Crystal	Space group	Method	Remark	Result
trigonal hafnium titanium telluride (HfTi4Te10)	P-3m1	r²SCAN+rVV10	-	cell volume V 419.1 Å³; number of formula units Z 1
hcp Ca	P63/mmc	DFT (PBEsol)	-	cell volume V (2 atoms) 81.57 Å³
MnCu2Al Heusler alloy	Fm-3m	MACE-MPA-0 (machine-learned potential)	-	cell volume V 210.0 Å³; number of formula units Z 4; volume per atom 13.12 Å³
cubic lithium magnesium platinum arsenide (LiMgPtAs)	F-43m	DFT (PBEsol)	-	cell volume V (16 atoms) 242.0 Å³
trigonal Cs1 K2 O8 P2 Sc1	P-3m1	vdW-DF2	-	cell volume V (Z = 1) 217.0 Å³
rhombohedral Al(SeO3)Br·6H2O	R3	r²SCAN+rVV10	-	cell volume V (hexagonal axes, Z = 3) 716.4 Å³; volume per atom 9.950 Å³
tetragonal lithium iron nickel oxide (Li2FeNiO4)	I-4m2	SevenNet-0 (machine-learned potential)	-	cell volume V (16 atoms) 143.6 Å³; volume per atom 8.977 Å³
monoclinic Cs1 Rb1 Se2 Sn1 Te1	C2/m	r²SCAN+rVV10	-	cell volume V 974.9 Å³; number of atoms in the cell 24; volume per atom 40.62 Å³
monoclinic ordered ScSbSe1.5Te1.5	Pm	SG4	doubtful: the cells may differ in a second way, such as a distortion that only some of them made, so their differences needn't come from the stated change	cell volume V 269.9 Å³; number of atoms in the cell 10; volume per atom 26.99 Å³
orthorhombic ordered Si0.25Ge0.75O2	Pmm2	RPBE	-	cell volume V 229.5 Å³; number of atoms in the cell 24
PtZn	Pmmn	SG4	-	cell volume V 57.02 Å³; number of formula units Z 2
tetragonal Al1 Cl2 F2 K1	P4/mmm	PET-OMat-S (machine-learned potential)	-	cell volume V 113.3 Å³; number of formula units Z 1
tetragonal CoAgSn4 intermetallic	P4/mmm	DFT (r2SCAN)	-	cell volume V 134.5 Å³; number of formula units Z 1; volume per atom 22.41 Å³
orthorhombic barium gallium silicide (Ba6GaSi2)	Immm	DFT (r2SCAN)	-	cell volume V 1492 Å³; number of atoms in the cell 36
RbAg2SbS4	P3221	vdW-DF-cx	-	cell volume V (Z = 3) 625.4 Å³
cubic strontium titanium trioxide	Pm-3m	DFT (PBEsol)	-	cell volume V 58.99 Å³; number of atoms in the cell 5; volume per atom 11.80 Å³
monoclinic ordered GaP0.625As0.375	Pm	PBE+D3(BJ)	-	cell volume V (16 atoms) 345.2 Å³
tetragonal radium strontium antimonide (RaSrSb)	P4/nmm	r²SCAN+rVV10	-	cell volume V 252.8 Å³; number of atoms in the cell 6
monoclinic rubidium sodium iridium oxide (Rb3Na2IrO6)	C2/m	DFT (r2SCAN)	-	cell volume V (Z = 2) 374.4 Å³
BaLuTa2N5	P4/mmm	DFT (r2SCAN)	-	cell volume V 123.8 Å³; number of atoms in the cell 9
ScPdP	P-62m	HISS	-	cell volume V (9 atoms) 141.4 Å³
In3Ga	I4/mmm	optB88-vdW	-	cell volume V (8 atoms) 212.4 Å³
tetragonal zirconium platinum oxide (ZrPtO4)	I41md	WC	-	cell volume V (24 atoms) 284.8 Å³
monoclinic Cu4 I4 Ir1 Ni1 Pt4 Te11	C2/m	r²SCAN+rVV10	-	cell volume V 2442 Å³; number of atoms in the cell 100